compound  symmetry  theory  result
V8Mo3WNi4  I4/mmm  r2SCAN+rVV10  cell volume 417.0 Å³; number of atoms in the cell 32
KTl2InCl4  Imm2  r2SCAN+rVV10  unit cell volume 437.0 Å³; number of formula units Z 2
PbHfO3  R3m  BLYP  conventional cell volume (hexagonal axes, 15 atoms) 227.6 Å³
Y2Nb2C3  C2/m  r²SCAN  unit cell volume (Z = 2) 219.8 Å³; volume per atom 15.70 Å³